{"formula": "orthorhombic Sc2IrCuGa4", "sg": "Amm2, no. 38", "xc": "r²SCAN", "optical reflectivity R at 450 nm [%]": 47, "optical reflectivity R at 550 nm [%]": 51, "optical reflectivity R at 633 nm [%]": 55, "optical reflectivity R at 650 nm [%]": 54}